Computed values

* trigonal TiNbC (P3m1, No. 156): DFT (r2SCAN) Ti 3d PDOS at EF (states/eV/Ti atom) 0.80, Nb 4d PDOS at EF (states/eV/Nb atom) 0.65, C 2p PDOS at EF (states/eV/C atom) 0.071
* monoclinic Sc8RhCu2 (C2/m, No. 12): DFT (r2SCAN) Sc 3d PDOS at EF (states/eV/Sc atom) 0.45, Rh 4d PDOS at EF (states/eV/Rh atom) 0.14, Cu 3d PDOS at EF (states/eV/Cu atom) 0.046
* Ba4BiSn3O12 (Im-3m): DFT (r2SCAN) Ba 5d PDOS at EF (states/eV/Ba atom) 0.002, Bi 6s PDOS at EF (states/eV/Bi atom) 0.76, Bi 6p PDOS at EF (states/eV/Bi atom) 0.003, Sn 5s PDOS at EF (states/eV/Sn atom) 0.045, Sn 5p PDOS at EF (states/eV/Sn atom) 0.053, O 2p PDOS at EF (states/eV/O atom) 0.13
* orthorhombic Ca8Pt2Au3 (Cmmm, No. 65): DFT (r2SCAN) Ca 3d PDOS at EF (states/eV/Ca atom) 0.48, Pt 5d PDOS at EF (states/eV/Pt atom) 0.067, Au 5d PDOS at EF (states/eV/Au atom) 0.028